AlF<sub>3</sub>(10-14)/Ir(110) interface
functional: r²SCAN+rVV10
remark: this method missed its lab check
electronic permittivity of the film along the normal: 1.99

Pbca HfO2(010) on Im-3m Ta(100)
functional: r²SCAN+rVV10
remark: this method missed its lab check
electronic permittivity of the film along the normal: 4.88

La<sub>2</sub>SiO<sub>5</sub>(010)/Ir(111) interface
functional: r²SCAN+rVV10
remark: this method missed its lab check
electronic permittivity of the film along the normal: 3.66

monoclinic Al<sub>2</sub>O<sub>3</sub>(100)/Au(100) interface
functional: r²SCAN+rVV10
remark: this method missed its lab check
electronic permittivity of the film along the normal: 3.02